{"formula": "Be4 Mg1 S2 Se3", "sg": "R3m", "xc": "DFT-r2SCAN", "cell volume V (hexagonal axes, Z = 3) [Å³]": 530.4}
{"formula": "ordered Ga0.25In0.75As", "sg": "P2/m", "xc": "DFT-r2SCAN", "cell volume V [Å³]": 178.2, "number of atoms in the cell": 8, "volume per atom [Å³]": 22.28}